Simulation summary

Q: What does r2SCAN+D4 give for TaSe5 in Cmcm?
A: The conventional cell volume (Z = 4) is 603.1 Å³.

Q: What does rVV10 give for Ag2HfBr5Cl in Cm?
A: The conventional cell volume is 518.1 Å³ and the number of atoms in the cell is 18.

Task: estimate the r²SCAN result for Hf4AlSi in P4/mcc.
Answer: conventional cell volume 232.4 Å³, number of formula units Z 2 and volume per atom 19.37 Å³

Task: estimate the PBEsol result for AgGaSiSe4 in I-4.
Answer: conventional cell volume (14 atoms) 332.7 Å³ and volume per atom 23.77 Å³

Task: estimate the r2SCAN+rVV10 result for C16H8Br2P2O2 in P2_1/c (remark: doubtful: the cells may differ in a second way, such as a distortion that only some of them made, so their differences needn't come from the stated change).
Answer: conventional cell volume (60 atoms) 682.7 Å³

Q: What does r2SCAN+rVV10 give for rucklidgeite (PbBi2Te4)?
A: The conventional cell volume (hexagonal axes, Z = 3) is 729.8 Å³ and the volume per atom is 34.75 Å³.

Q: What does r²SCAN give for Zr4Fe4Si7 in I4/mmm?
A: The conventional cell volume (60 atoms) is 860.4 Å³ and the volume per atom is 14.34 Å³.

Task: estimate the r2SCAN+rVV10 result for indium phosphide.
Answer: conventional cell volume (8 atoms) 203.9 Å³

Q: What does r²SCAN give for Ba9In4 in I4/m?
A: The conventional cell volume (26 atoms) is 1195 Å³.

Q: What does PBEsol give for Rb3RhClF5 in Cm?
A: The conventional cell volume (20 atoms) is 474.5 Å³.

Q: What does r²SCAN give for NiIrB in Fdd2?
A: The conventional cell volume is 534.2 Å³ and the number of atoms in the cell is 48.

Task: estimate the r²SCAN result for PbTeF6 in P21/c.
Answer: conventional cell volume (32 atoms) 490.6 Å³ and volume per atom 15.33 Å³

Q: What does r²SCAN give for Cs2KCd3P3 in P-62m?
A: The conventional cell volume (Z = 1) is 283.3 Å³.

Q: What does PBEsol give for antimony telluride in R-3c?
A: The conventional cell volume (hexagonal axes) is 1047 Å³ and the number of formula units Z is 6.

Task: estimate the r2SCAN+rVV10 result for VCu in Pm-3m.
Answer: conventional cell volume (2 atoms) 25.13 Å³

Q: What does r²SCAN give for PtPbBi in P2_13?
A: The conventional cell volume (Z = 4) is 311.3 Å³.

Q: What does PBEsol give for CoNiAgCu in Pmm2?
A: The conventional cell volume is 49.19 Å³ and the number of atoms in the cell is 4.

Q: What does PBE+D3 give for YGG (yttrium gallium garnet)?
A: The conventional cell volume (160 atoms) is 1877 Å³.

Q: What does r²SCAN give for CaAg5Zn7 in Imm2?
A: The conventional cell volume (26 atoms) is 448.2 Å³.

Q: What does r²SCAN give for CaLaNi4 in F-43m?
A: The conventional cell volume is 374.4 Å³ and the number of atoms in the cell is 24.

Q: What does GAM give for PbSnSeTe in P2/m?
A: The conventional cell volume (Z = 2) is 275.7 Å³.

Q: What does r²SCAN give for Ag2Zn4Al in R-3m?
A: The conventional cell volume (hexagonal axes, Z = 3) is 332.6 Å³.

Task: estimate the HISS result for SnGe2SiS8 in P-4.
Answer: conventional cell volume (12 atoms) 295.3 Å³

Task: estimate the LDA result for 2H-tungsten diselenide.
Answer: conventional cell volume (Z = 2) 117.2 Å³

Task: estimate the SevenNet-l3i5 (machine-learned potential) result for NiAg2Cu3 in P2/m.
Answer: conventional cell volume (6 atoms) 83.04 Å³

Q: What does r²SCAN give for TiMnAl6 in P4/mmm?
A: The conventional cell volume (8 atoms) is 118.9 Å³ and the volume per atom is 14.86 Å³.

Q: What does LDA give for Ni3Cu3Sn2 in Pmm2?
A: The conventional cell volume (8 atoms) is 101.1 Å³ and the volume per atom is 12.64 Å³.

Task: estimate the PBEsol result for AuCu3-type ScIn3.
Answer: conventional cell volume 88.33 Å³ and number of formula units Z 1

Task: estimate the PBE+D3(BJ) result for antifluorite Rb2Se in Fm-3m.
Answer: conventional cell volume (12 atoms) 518.1 Å³

Q: What does r²SCAN give for Ba3Sc2Te2O12 in Pn-3m?
A: The conventional cell volume (38 atoms) is 533.9 Å³.

Q: What does PBE give for PbCaW2S6 in P4/mmm?
A: The conventional cell volume is 215.3 Å³, the number of formula units Z is 1 and the volume per atom is 21.53 Å³.

Task: estimate the PBEsol result for tungsten tetraboride in Immm.
Answer: conventional cell volume 84.53 Å³, number of atoms in the cell 10 and volume per atom 8.453 Å³